First-principles data

Task: estimate the r²SCAN result for tetragonal SrCuAuGe2 (I-4m2, no. 119).
Answer: absorption of a small sphere in water (400 to 700 nm) 16 μm²/μm³ and absorption of a small sphere in water (700 to 1350 nm) 11 μm²/μm³

Task: estimate the r²SCAN result for hexagonal Hf2Ta2AlC3 (P63/mmc, no. 194).
Answer: absorption of a small sphere in water (400 to 700 nm) 12 μm²/μm³ and absorption of a small sphere in water (700 to 1350 nm) 3.1 μm²/μm³

Q: What does r²SCAN give for Sc2AlB6 (Pbam)?
A: The absorption of a small sphere in water (400 to 700 nm) is 16 μm²/μm³ and the absorption of a small sphere in water (700 to 1350 nm) is 6.4 μm²/μm³.

Task: estimate the r²SCAN result for tetragonal NbMo (P4/nmm, no. 129).
Answer: absorption of a small sphere in water (400 to 700 nm) 10 μm²/μm³ and absorption of a small sphere in water (700 to 1350 nm) 3.8 μm²/μm³